{"formula": "monoclinic Zn2Mg3La2", "sg": "C2/m", "xc": "r²SCAN", "unit cell volume [Å³]": 355.2, "number of formula units Z": 2}
{"formula": "Gd2MgSeS3", "sg": "R-3m", "xc": "r²SCAN", "unit cell volume (hexagonal axes, 42 atoms) [Å³]": 1097, "volume per atom [Å³]": 26.12}
{"formula": "SrRu2GeP", "sg": "I4mm", "xc": "HSE", "unit cell volume (10 atoms) [Å³]": 181.9, "volume per atom [Å³]": 18.19}
{"formula": "La2NiAgZn", "sg": "P21/m", "xc": "PET-OMat-S (machine-learned potential)", "unit cell volume (Z = 2) [Å³]": 238.6, "volume per atom [Å³]": 23.86}
{"formula": "orthorhombic Ca3LuB3O9", "sg": "Ama2", "xc": "r²SCAN", "unit cell volume [Å³]": 761.6, "number of formula units Z": 4}
{"formula": "Nb4N3", "sg": "R-3m", "xc": "HSE", "unit cell volume (hexagonal axes, Z = 3) [Å³]": 247.0}
{"formula": "ReB2-type RuB2", "xc": "PET-OMAD-S (machine-learned potential)", "unit cell volume [Å³]": 52.61, "number of atoms in the cell": 6, "volume per atom [Å³]": 8.769}
{"formula": "Na3MoO4Cl", "sg": "P4/nmm", "xc": "r2SCANh", "unit cell volume (Z = 2) [Å³]": 293.2, "volume per atom [Å³]": 16.29}
{"formula": "YAgSeS", "sg": "P3m1", "xc": "rMS-RPBEl", "unit cell volume (Z = 3) [Å³]": 302.3, "volume per atom [Å³]": 25.19}
{"formula": "trigonal AlGaIn2N4", "sg": "P3m1", "xc": "GGA-PBE", "unit cell volume [Å³]": 108.6, "number of formula units Z": 1}
{"formula": "Mg3HfTi2N6", "sg": "C2/m", "xc": "HSE", "unit cell volume [Å³]": 244.9, "number of formula units Z": 2}
{"formula": "Cu2AlGaSSe3", "sg": "P1", "xc": "r²SCAN", "unit cell volume [Å³]": 166.8, "number of formula units Z": 1}